| formula | symmetry | case | method | remark | result | measured |
|---|---|---|---|---|---|---|
| La4SbAs2Se | No. 10 | - | r2SCAN+rVV10 | - | compression modulus 69 GPa | - |
| Cu3Au(111) bonded to calcite-type CaCO3(10−14) | - | - | r2SCAN+rVV10 | this method failed a lab check: a work of adhesion's change between two substrates | work of separation 0.57 J/m^2; work of adhesion W_ad (at most 2γ_metal) 0.57 J/m^2; angle of contact 130 ° | - |
| BaNiC | R-3m | - | r2SCAN meta-GGA | - | ρ 5.70 g/cm^3; signed distance to the hull of all other phases (positive above) 65 meV atom⁻¹; cohesive energy 4.83 eV per atom; density of states at the Fermi energy 0.55 per eV per atom | - |
| chalcopyrite CdGeAs2 | - | - | r2SCAN meta-GGA | doubtful: so small a gap may close between the k-points | computed E_gap 0.1 eV | band gap = 0.53 eV (chalcopyrite, 298 K) |
| Pnnm RuP2(101) on a F-43m InP(100) substrate | - | - | r2SCAN+rVV10 with HSE06 band edges | - | valence band offset ΔE_v (positive if lower in the substrate) 0.337 eV; conduction band offset ΔE_c (positive if lower in the substrate) 0.000628 eV | - |
| BaSrMgRh | No. 160 | - | r2SCAN+rVV10 | - | unscreened plasma energy of the conduction electrons 2.72 eV; lowest plasmon excitation energy 6.25 eV; −ε′/ε″ (633 nm) 0.23; opaque-surface solar absorptance α_sol 46 %; fraction of daylight transmitted by a 10-nm-thick film 38 %; hyperbolic spectral bandwidth Δ(ħω) 0.00 eV | - |
| LaY2Mg3Rh2Pt | Amm2 | - | r2SCAN meta-GGA | - | La-site V_zz -4.87 ×10²¹ V/m²; asymmetry parameter of the electric field gradient at La 0.09; magnitude of the La quadrupole coupling constant 24.2 MHz; highest-frequency La NQR line 5.19 MHz; Y-site V_zz -1.86 ×10²¹ V/m²; asymmetry parameter of the electric field gradient at Y 0.80 | - |
| Ti3NbSi2 | No. 65 | - | DFT (PBEsol) | - | computed E_gap 0.0 eV | - |
| NiAs-type BeTe | No. 194 | at 5 GPa | N12 | - | computed E_gap 0.0 eV | BeTe (zinc blende, F-43m) at ambient pressure: band gap = 2.8 eV (300 K, indirect, optical reflection) |
| Ir3Co | No. 44 | spins parallel | DFT (PBEsol) | - | N(E) within ~0.4 eV of E_F 1.151 states/eV per atom; spin polarization ratio near the Fermi energy -0.67 %; largest on-site spin moment 1.738 μB | - |
| Ti2Rh | No. 139 | -3.6% biaxial strain in the (001) plane | PET-OMAD-S (machine-learned potential) | - | lowest zone-center optical phonon frequency (negative if imaginary) 186.4 cm⁻¹ | - |
| BaSi2P2 | No. 105 | at 600 K | r2SCAN meta-GGA | - | single-grain lattice thermal conductivity κ_l (a axis, 100 nm grain) 1.1 W m-1 K-1; intragrain lattice thermal conductivity along b for a grain size of 100 nm 1.1 W m-1 K-1; c-axis lattice thermal conductivity of a single 100 nm grain 1.0 W m-1 K-1 | - |
| Sc6MgCo2 | No. 71 | - | r2SCAN meta-GGA | metallic, and in good metals electrons carry most of the heat | B/G 2.73; longitudinal sound velocity 5.14 km s⁻¹; shear wave velocity 2.55 km s⁻¹; Debye velocity 2.86 km s⁻¹; θ_Debye 311 K; minimum lattice contribution to the thermal conductivity 0.76 W m-1 K-1 | - |
| BiInS3 | No. 40 | - | r2SCAN+rVV10 | - | per-atom electron population of the occupied S(3p) states 4.6; band center ε_3p − E_VBM of occupied S states -2.34 eV | - |
| Al3AsTe3 | No. 8 | - | r2SCAN+rVV10 and r2SCAN | - | electron–LO-phonon coupling constant α_e 0.419; electron polaron stabilization energy 14 meV; electron polaron effective mass 0.38 m_0; Fröhlich α (holes) 0.607; E_bind of the hole polaron 21 meV; m_pol (holes) 0.86 m_0 | - |
| Sc3PTe2 | No. 139 | - | DFT (PBEsol) | - | lowest zone-center optical phonon frequency (negative if imaginary) 56.20 cm⁻¹ | - |